| Crystal | Symmetry | Case | Theory | Remark | Result |
|---|---|---|---|---|---|
| AgF | Pm-3m | (111) surface, ending in half a plane of F over Ag | r2SCAN | - | surface energy per unit area 0.50 J/m² |
| PdTiO4 | I41md | F on O's site, site 8b at 0 0.3 0.5, in equilibrium with the phases into which the crystal would decompose | r2SCAN with HSE06 band edges | further charges may be stable | defect formation energy at mid-gap 0.04 eV |